Simulation summary

InLuBa2S5 [Cmc21, #36] by r2SCAN+rVV10 → convex hull distance ΔE_hull 6 meV atom⁻¹, cohesive energy per atom 5.04 eV per atom, density 5.12 g/cm3
silver tetraiodomercurate [P-42m, #111] by r2SCAN+rVV10 → convex hull distance ΔE_hull 9 meV atom⁻¹, cohesive energy per atom 2.13 eV per atom, density 5.98 g/cm3, ΔE_f with SOC -0.278 eV per atom [experiment: Ag2HgI4 (α (tetragonal)): density 6.02 g/cm³]